Simulation summary

Compound, Symmetry, Case, Method, Remark, Result
Pd4Cu3, "R-3m, no. 166", -, r²SCAN, -, avg. Bader vol. (Pd) 15.3 Å3; avg. Bader vol. (Cu) 11.5 Å3
YIn5O2, "P-3m1, no. 164", -, r²SCAN, -, rigidity modulus 12 GPa; Young's modulus 33 GPa
Na3PaU2Se6, C2/m, -, r2SCAN+rVV10, -, average QTAIM charge of Na 0.86 e; average QTAIM charge of Pa 1.93 e; average QTAIM charge of U 1.75 e; average QTAIM charge of Se -1.33 e
Au4InBi, Cmcm, -, r²SCAN, -, bare plasma frequency ωpl 4.91 eV; root-mean-square Fermi velocity 8.02 ×10⁵ m/s; interconnect figure of merit ρλ 17.5 ×10⁻¹⁶ Ω m²; minimum plasma frequency 3.78 eV; largest intraband plasma frequency 5.40 eV; best-axis ρλ 14.6 ×10⁻¹⁶ Ω m²
PdGe2O6, "P-31m, no. 162", -, HSE06, -, calculated minimum direct energy gap 1.97 eV
glassy Hf33.33O66.67, -, "substitutional Si on the Hf site, mean of the individual site values", HSE06, this method failed its lab check; a learned potential made the glass; only 2 of 6 sites gave a value, effective on-site correlation energy U at charge -1 -0.74 eV
Zr3CoRu2, "P4/mmm, no. 123", -, r2SCAN + spin-orbit coupling, -, cobalt orbital moment m_orb for S ∥ c 0.053 Bohr magnetons; ruthenium orbital moment m_orb for S ∥ c -0.001 Bohr magnetons; Co orbital magnetic moment (spin quantization axis along a) 0.052 Bohr magnetons; Ru orbital magnetic moment (spin quantization axis along a) 0.003 Bohr magnetons
glassy 50.9Ta2O5–27.7Ga2O3–21.4HfO2 (mol%), -, -, r2SCAN+rVV10, a learned potential made the glass, density ρ 7.200 g/cm^3; Young's modulus 99.581 GPa; average number of nearest neighbors per cation 5.419; mean bond distance 1.967 Å; energy of formation ΔEf -2.836 eV/atom
NbSn4S6Se4, P3m1, +3.6% shear strain between [11-20] and [1-100], r2SCAN+D3(BJ), -, calculated band gap 0.0 eV
CuNiCr2O8, "C2/m, no. 12", -, r2SCAN+U, -, E_hull 6 meV/atom; density ρ 4.17 g/cm^3
Rb5Pu3O12, "P-62m, no. 189", -, r2SCAN+U, -, μ0M 0.15 T; spin polarization at the Fermi level 100 %
Sr2Au4AlGe3, "P-4m2, no. 115", -, r²SCAN, -, worst-axis resistivity scaling figure of merit ρ0 × λ 19.1 ×10⁻¹⁶ Ω m²
C5H9NS2, "P-1, no. 2", -, r2SCAN+rVV10, -, electron DOS effective mass 2.0 m_0; effective density of states for electrons at T = 300 K 6.8e+19 cm⁻³; spacing of the two lowest CBs 0.39 eV; hole effective mass mp* 5.7 m_0; DOS effective mass m*_DOS (holes) 6.2 m_0; 300 K effective density of valence-band states NV 3.9e+20 cm⁻³
HgPbSe2, "P-4m2, no. 115", +1% (110) biaxial strain, r²SCAN, -, cell volume per atom 35 Å³ per atom
ordered AgIn0.5Ga1.5, "R-3m, no. 166", -, r²SCAN, -, density ρ 7.88 g/cm^3
palmierite-type tribasic barium phosphate, -, "substitutional K on the Ba site, 6c lattice site at (0, 0, 0.21) in reduced coordinates", r2SCAN with HSE06 band edges, further charges may be stable, number of unpaired electrons in the 0 charge state 1; number of unpaired electrons in the -1 charge state 0.00